| Compound | Space group | System | Method | Result |
|---|---|---|---|---|
| Ta₄V₅ | P3̄m1 | in the Ta₄Nb₅ lattice | HSE | average DOS within approximately ±0.2 eV of the Fermi level 0.584 states/eV per atom; spin polarisation near the Fermi level -41.85 %; largest on-site spin moment 2.167 μ_B |
| FePd₂Rh | I4̄m2 | pressurized to 4 GPa | rev-vdW-DF2 | average DOS within approximately ±0.2 eV of the Fermi level 1.301 states/eV per atom; Fermi-surface average of v_F 2.465 10⁵ m/s; spin polarisation near the Fermi level 6.32 %; largest on-site spin moment 3.023 μ_B |